Computed values

compound; space group; case; functional; remark; result; experimental value
La2YBi3; I4/mmm; -; r2SCAN+rVV10; -; "energy above the convex hull 22 meV/atom; cohesive energy 4.64 eV/atom; density of states at the Fermi energy 0.10 per eV per atom; bare electronic specific heat coefficient γ 1.38 mJ/(mol K²); volumetric mass density 7.92 g/cm3; E_form (SOC) -1.218 eV/atom"; -
Co5Ge3; Cmmm, no. 65; (010) biaxial strain, ε = -1.2%; PBEsol+DMFT; -; electronic specific-heat coefficient γ 27.696 mJ/(mol K²); -
K2VAs2; Ibam, no. 72; -; r2SCAN+rVV10; -; "lattice vibrational entropy at 50 K 28.0 J/(mol K); lattice vibrational entropy at 100 K 75.5 J/(mol K); lattice vibrational entropy at 200 K 145.5 J/(mol K); lattice vibrational entropy at 298 K 191.5 J/(mol K); lattice vibrational entropy at 600 K 276.5 J/(mol K); lattice vibrational entropy at 1000 K 339.5 J/(mol K)"; -
Ag5GaTe6; C2/m, no. 12; -; r2SCAN+rVV10; -; "energy above the convex hull 67 meV/atom; cohesive energy 2.90 eV/atom; density of states at the Fermi energy 0.41 per eV per atom; bare electronic specific heat coefficient γ 11.6 mJ/(mol K²); volumetric mass density 7.77 g/cm3; E_form (SOC) -0.074 eV/atom"; -
Cu2NiI4; I-42m, no. 121; -; PBEsol+DMFT; -; electronic specific-heat coefficient γ 29.757 mJ/(mol K²); -
KCN7; P21/c; -; r2SCAN meta-GGA; -; "constant-volume heat capacity at 50 K 47.7 J/(mol K); constant-volume heat capacity at 100 K 77.4 J/(mol K); constant-volume heat capacity at 200 K 105.3 J/(mol K); constant-volume heat capacity at 298 K 127.8 J/(mol K); constant-volume heat capacity at 600 K 175.5 J/(mol K); constant-volume heat capacity at 1000 K 201.6 J/(mol K)"; -
marcasite-type MnSb2; -; -; r2SCAN meta-GGA; -; "energy above the convex hull 48 meV/atom; cohesive energy 2.88 eV/atom; density of states at the Fermi energy 0.36 per eV per atom; bare electronic specific heat coefficient γ 2.52 mJ/(mol K²); volumetric mass density 6.80 g/cm3; E_form (SOC) -0.109 eV/atom"; -
amorphous Al75Zr20Ti5 oxide; -; -; r2SCAN+rVV10; a learned potential made the glass; "S_vib(300 K) 1.73 k_B per atom; zero point energy EZP 85.3 meV/atom"; -
Y4CuAl12; Im-3m, no. 229; -; r2SCAN meta-GGA; -; "energy above the convex hull 32 meV/atom; cohesive energy 4.17 eV/atom; density of states at the Fermi energy 0.31 per eV per atom; bare electronic specific heat coefficient γ 12.6 mJ/(mol K²); volumetric mass density 3.88 g/cm3"; -
Pt3Ni2Cd; P4/mmm; -; PBEsol+DMFT; -; electronic specific-heat coefficient γ 46.218 mJ/(mol K²); -
La5Sc4Ag4; I4/m, no. 87; -; r2SCAN meta-GGA; -; "energy above the convex hull 48 meV/atom; cohesive energy 3.76 eV/atom; density of states at the Fermi energy 0.81 per eV per atom; bare electronic specific heat coefficient γ 24.7 mJ/(mol K²); volumetric mass density 5.94 g/cm3"; -
Ag3Cu3P2S8; P1, no. 1; -; r2SCAN meta-GGA; -; "constant-volume heat capacity at 50 K 122 J/(mol K); constant-volume heat capacity at 100 K 218 J/(mol K); constant-volume heat capacity at 200 K 318 J/(mol K); constant-volume heat capacity at 298 K 357 J/(mol K); constant-volume heat capacity at 600 K 387 J/(mol K); constant-volume heat capacity at 1000 K 395 J/(mol K)"; -
CaB2; P6/mmm, no. 191; -; r2SCAN, harmonic, at constant volume; -; harmonic vibrational heat capacity at 298 K calculated with r2SCAN 54.3 J/(mol K); -
PdTiTe4; P2/m, no. 10; -; r2SCAN+rVV10; -; "energy above the convex hull 82 meV/atom; cohesive energy 3.74 eV/atom; density of states at the Fermi energy 0.54 per eV per atom; bare electronic specific heat coefficient γ 7.62 mJ/(mol K²); volumetric mass density 6.89 g/cm3; E_form (SOC) -0.510 eV/atom"; -
Y6Au2N; P2_1/c, no. 14; -; r2SCAN meta-GGA; -; "energy above the convex hull 18 meV/atom; cohesive energy 4.93 eV/atom; density of states at the Fermi energy 0.71 per eV per atom; bare electronic specific heat coefficient γ 15.12 mJ/(mol K²); volumetric mass density 7.04 g/cm3; E_form (SOC) -0.914 eV/atom"; -
GeS2; P4_2/nmc, no. 137; -; r2SCAN+D4, harmonic, at constant volume; -; harmonic vibrational heat capacity at 298 K calculated with r2SCAN 65.4 J/(mol K); GeS2 (phase not stated): heat capacity 15.702 cal/(mol K) (298 K)
SrTcMnP2; I-4m2, no. 119; -; r2SCAN meta-GGA; -; "energy above the convex hull 12 meV/atom; cohesive energy 4.52 eV/atom; density of states at the Fermi energy 0.35 per eV per atom; bare electronic specific heat coefficient γ 4.15 mJ/(mol K²); volumetric mass density 5.40 g/cm3"; -
Ba2Ni3Sb2O2; I4/mmm, no. 139; -; PBEsol+DMFT; -; electronic specific-heat coefficient γ 24.273 mJ/(mol K²); -
Sr2Zn3In6; P-62m, no. 189; -; r2SCAN meta-GGA; -; "energy above the convex hull 37 meV/atom; cohesive energy 2.39 eV/atom; density of states at the Fermi energy 0.29 per eV per atom; bare electronic specific heat coefficient γ 7.4 mJ/(mol K²); volumetric mass density 6.32 g/cm3"; -
HfTiRhIr; F-43m, no. 216; -; r2SCAN meta-GGA; -; "energy above the convex hull 94 meV/atom; cohesive energy 6.77 eV/atom; density of states at the Fermi energy 1.06 per eV per atom; bare electronic specific heat coefficient γ 9.96 mJ/(mol K²); volumetric mass density 13.42 g/cm3; E_form (SOC) -0.871 eV/atom"; -
AgCO3; C2/c; -; r2SCAN meta-GGA; -; "lattice vibrational entropy at 50 K 11.0 J/(mol K); lattice vibrational entropy at 100 K 33.0 J/(mol K); lattice vibrational entropy at 200 K 72.0 J/(mol K); lattice vibrational entropy at 298 K 101.5 J/(mol K); lattice vibrational entropy at 600 K 167.0 J/(mol K); lattice vibrational entropy at 1000 K 223.5 J/(mol K)"; -
Sc4PdZn3; P4/mmm, no. 123; -; a learned potential, harmonic, at constant volume, without any electrons' part, on a structure that the potential relaxed and DFT didn't; -; harmonic vibrational heat capacity at T = 298 K using a machine-learning force field (MLFF) 189.6 J/(mol K); -
La2ZnGa; Fm-3m, no. 225; -; r2SCAN meta-GGA; -; "energy above the convex hull 25 meV/atom; cohesive energy 3.53 eV/atom; density of states at the Fermi energy 0.97 per eV per atom; bare electronic specific heat coefficient γ 9.12 mJ/(mol K²); volumetric mass density 6.42 g/cm3"; -
Ca3Y3Pd4; Amm2; -; r2SCAN meta-GGA; -; "energy above the convex hull 48 meV/atom; cohesive energy 4.18 eV/atom; density of states at the Fermi energy 0.68 per eV per atom; bare electronic specific heat coefficient γ 15.9 mJ/(mol K²); volumetric mass density 5.49 g/cm3"; -